Computed values

Within r2SCAN+rVV10, CuIBr5 (P-1, no. 2) is found to have a minimum Cu–Br interatomic distance of 2.39 Å and a minimum I–Br interatomic distance of 2.62 Å.
Fr2LiPS4 (Fddd, no. 70) was studied in r2SCAN+rVV10, where its minimum P–S interatomic distance equals 2.05 Å, its minimum Li–S interatomic distance equals 2.38 Å and its minimum Fr–S interatomic distance equals 3.53 Å.
Within DFT (r2SCAN), LiCaGe2 (Pnma, no. 62) is found to have a Ge–Ge nearest-neighbor distance of 2.47 Å, a minimum Li–Ge interatomic distance of 2.63 Å and a minimum Ca–Ge interatomic distance of 3.10 Å.
K3Ce3PaS8 (R-3m) was studied in r2SCAN+rVV10, where its minimum Pa–S interatomic distance equals 2.75 Å, its minimum Ce–S interatomic distance equals 2.86 Å and its minimum K–S interatomic distance equals 3.22 Å.